DFT results

MnAl2Si [P63/mmc, #194], (10-11)-oriented surface, AlSi-terminated, with Mn beneath by r2SCAN => work function 4.32 eV
Hf3ZrBi2P2 [P3m1], (11-20) surface, 5.7 Å film by PBEsol => work function 4.18 eV
SmCuP2 [I4/mmm, #139], (114)-oriented surface by r2SCAN => work function 4.05 eV
Ca4Ti4O11 [P1, #1], (010)-oriented surface, terminated by 2 O, with CaO beneath by r2SCAN => work function 3.43 eV